Within r2SCAN+rVV10, the calcium lanthanum silver telluride CaLaAgTe₃ in P2₁/m, no. 11 is found to have a La-site V_zz of 1.20 ×10²¹ V/m², an EFG asymmetry parameter η at the La site of 0.78, a magnitude of the La quadrupole coupling constant of 5.99 MHz and a highest-frequency La NQR line of 1.20 MHz. the lithium nickel antimonide LiNi₂Sb in Fm3̄m, no. 225 was studied in RPA@r2SCAN, where its enthalpy of formation equals -0.31 eV atom⁻¹. Within DFT-HSE06, the Pt-Ni-Zn compound Pt₂NiZn in I4/mmm, no. 139 (FM) (remark: doubtful: it includes the strain energy of another functional's geometry) is found to have an enthalpy of formation of -0.56 eV atom⁻¹. HfN(100)/BaO(100) was studied in r2SCAN+rVV10, where its minimum distance across the interface d_min equals 1.96 Å and its interface dipole barrier equals 1.76 eV. Within DFT-PBEsol, the chromium tungsten manganese oxide CrWMn₂O₈ in C2/m, no. 12 (2/2 superlattice) is found to have a V/N of 12.7 Å³/atom. Within DFT-PBEsol, Li₆AsBi in P6̄m2, no. 187 is found to have a Voigt–Reuss–Hill shear modulus of 24.42 GPa, an E_Hill of 57.83 GPa, a c11 of 74.04 GPa, a c12 of 19.58 GPa and a c13 of 1.86 GPa. Within r2SCAN+SOC, valence-band holes in bismuth indium selenide BiInSe₃ in R3m, no. 160 (remark: The undoped crystal's own electrons and holes change the coefficient by 10 μV/K or more up to 10¹⁸ per cm³ at 600 K and up to 10¹⁹ at 900 K, and the second set's often at heavier doping and lower temperature too. Those values hang on the gap, and on giving electrons and holes the same relaxation time. r2SCAN usually makes a gap too narrow. HSE06 gives these bands a gap of 0.64 eV) is found to have a thermoelectric power at 900 K and a carrier density of 1e+18 cm⁻³ of 77 uV/K, a thermoelectric power at 900 K and a carrier density of 1e+19 cm⁻³ of 365 uV/K, a thermoelectric power at 900 K and a carrier density of 1e+20 cm⁻³ of 235 uV/K and a thermoelectric power at 900 K and a carrier density of 1e+21 cm⁻³ of 126 uV/K. Within DFT-r2SCAN, the (010) BaCa₂Ge₃O₉ surface in P1̄, no. 2 (top layer O, then O, Ba, Ge and O) is found to have a shift of the outer O atoms toward the vacuum, relative to the slab midplane of -0.16 Å. Within DFT-r2SCAN, delafossite AgRhO₂ (calculated at 300 K) is found to have a lattice component of thermal conductivity (κ_l) of 61 W m-1 K-1, a κ_lat without phonon-isotope scattering of 62 W m-1 K-1, a lattice thermal conductivity including grain-boundary scattering (100 nm grains) of 31 W m-1 K-1, a thermal diffusivity of the lattice of 24 mm²/s, an isochoric volumetric heat capacity of 2.51 MJ/(m³ K) and a heat-capacity-weighted mean anharmonic linewidth relative to frequency (%) of 0.71. Tl2MgNpSe4 in P2/m was studied in DFT-HSE06, where its calculated smallest valence-to-conduction band separation at the same k-point equals 1.62 eV. Within DFT-r2SCAN, PbFCl-type NdSF (calculated at 300 K) is found to have a frequency ω at which the normalized cumulative κ_L of 100 nm grains reaches 50% of 82 cm^-1 and a frequency ω at which the normalized cumulative κ_L of 100 nm grains reaches 90% of 222 cm^-1. the yttrium iron fluoride YFeF₆ in C2/m, no. 12 was studied in r2SCAN+U+rVV10, where its net spin moment equals 0.00 μB per atom. A neutral Pt vacancy (site 3 of 4) in Mg2Pt9Sn in P4/mmm (24-atom cell) was studied in vdW-DF-cx, where its mean density of states in a window of roughly ±0.4 eV centred on E_F equals 0.712 states/eV per atom. Within r2SCAN+SOC, the neutral arsenic vacancy (V_As) in Cs₂Cd₂AsBi in P4mm, no. 99 (24-atom supercell, elemental reference states) (remark: doubtful: it includes the strain energy of another functional's geometry) is found to have a ΔE_f of 2.32 eV. the Mg-Ag-In compound Mg₃Ag₇In₂ in I4/mmm, no. 139 was studied in DFT-r2SCAN (remark: metallic, and in good metals electrons carry most of the heat), where its ratio of bulk modulus to shear modulus equals 3.62, its speed of longitudinal sound waves equals 3.75 km s⁻¹, its transverse speed of sound equals 1.68 km s⁻¹, its average sound speed v_avg equals 1.90 km s⁻¹, its θ_Debye equals 214 K and its glass limit of κ_lat equals 0.57 W m-1 K-1. amorphous HfO₂–SrO–ZrO₂ (70 mol% HfO₂, 19 mol% SrO, 11 mol% ZrO₂) was studied in r2SCAN+rVV10 (remark: a learned potential made the glass; this method failed its lab check; its conductivities tend to be low), where its Allen-Feldman thermal conductivity at 300 K equals 0.752 W m-1 K-1 and its 300 K thermal diffusivity equals 0.319 mm²/s. Ta₂SiC in Immm, no. 71 was studied in DFT-HSE06, where its V/N equals 14.6 Å³/atom. Within DFT-r2SCAN, crystalline Ta₃MoC₄/ZrO₂, interfacial oxygen 7 nm⁻² (remark: a learned potential made the glass; this method failed its lab check) is found to have an effective work function of 3.915 eV. ordered Hg₀.₅Zn₀.₅Se₀.₅S₀.₅ in Cc, no. 9 (uniaxial [010] strain of -1.2%) was studied in MACE-MPA-0 (machine-learned potential), where its lowest q = 0 optical phonon frequency ν_opt (minus sign if imaginary) equals 34.68 cm^-1. Within r2SCAN+rVV10, AgBrF₅ in P1̄, no. 2 is found to have a closest Br–F contact distance of 1.84 Å and a closest Ag–F contact distance of 2.04 Å. Within DFT-r2SCAN, the Sc-V-Ni-Sn compound ScVNi₂Sn₂ in R3m, no. 160 is found to have a shear modulus μ of 67 GPa and a Young's modulus of 170 GPa. BaW₂TeO₉ in P2₁, no. 4 (calculated at 300 K) was studied in DFT-r2SCAN, where its phonon frequency at which cumulative κ_lat reaches 50% of the total equals 39 cm^-1 and its phonon frequency at which cumulative κ_lat reaches 90% of the total equals 275 cm^-1. A substitutional arsenic impurity at the sulfur site (As_S) in BaRh₂Ge₄S₆ in Pbca, no. 61 (8c site at fractional coordinates (0.13, 0.22, 0.88), growth optimized for forming this defect) was studied in r2SCAN with HSE06 band edges, where its ΔH_f (E_F = E_VBM + E_g/2) equals 0.67 eV. The zinc interstitial (Znᵢ) in AgTaP₂O₆(P₂O₇) in P2₁2₁2₁, no. 19 was studied in the study of a defect (r2SCAN, against HSE06's band edges, with one trapped carrier's self-interaction removed), where its ΔE_f of the defect at midgap under optimal growth conditions for its formation equals 1.96 eV and its formation energy of the interstitial with the Fermi level at midgap, referenced to the pure element equals -0.82 eV. the nickel ruthenium germanide NiRuGe in Cm, no. 8 was studied in DFT-r2SCAN, where its 3d-projected local density of states at the Fermi level per eV per nickel atom equals 0.76, its 4d-projected local density of states at the Fermi level per eV per ruthenium atom equals 0.95, its 4s-projected local density of states at the Fermi level per eV per germanium atom equals 0.026 and its 4p-projected local density of states at the Fermi level per eV per germanium atom equals 0.13. NaCr3Te3 in P63/m was studied in DFT-r2SCAN, where its calculated energy gap equals 0.46 eV. Ca₈As₅H in I4̄, no. 82 was studied in r2SCAN+rVV10, where its closest Ca–As contact distance equals 2.88 Å and its closest Ca–H contact distance equals 2.91 Å. the Mg-Nb-Ru-Ga compound MgNbRuGa in F4̄3m, no. 216 was studied in DFT-HSE06, where its calculated energy gap equals 1.01 eV. Within r2SCAN+rVV10, the barium lanthanum sulfide BaLa₄S₅ in C2/m, no. 12 is found to have a shear modulus μ of 40.5 GPa, a Young's modulus of 103 GPa, a Poisson ratio of 0.28, a ρ_calc of 5.37 g/cm³, a bulk modulus of 77.2 GPa and a universal anisotropy index (5G_V/G_R + K_V/K_R − 6) of 2.0. Within DFT-r2SCAN, Pt8PTe7 in R3m is found to have a shear modulus μ of 21 GPa and a Young's modulus of 55 GPa. LiAs₃O₈ in C2/m, no. 12 was studied in DFT-r2SCAN (remark: doubtful: two programs disagree under PBEsol), where its V/N equals 11.8 Å³/atom. Within r2SCAN+rVV10 shifted to the HSE06 gap, P₂TeS₆ in R3, no. 146 is found to have a static index of refraction (electronic only) of 3.00, an optical permittivity ε_opt of 9.01, a refractive index n (λ = 589 nm) of 3.66, a long-wavelength birefringence of 0.378, a birefringence at a wavelength of 589 nm of 0.728 and a direct-transition absorption onset at α = 1 × 10⁴ cm⁻¹ of 2.40 eV.